DFT results

With r2SCAN+rVV10, we obtain for CuBi2Se3Cl [P21/m, #11] an energy of formation of -0.52 eV per atom.